First-principles data

* Sn3Ge7C2 (Cm): r2SCAN meta-GGA unit cell volume (24 atoms) 513.7 Å³, volume per atom 21.40 Å³
* KScSeS (P2/m): r2SCAN+rVV10 volume of the conventional unit cell (8 atoms) 193.8 Å³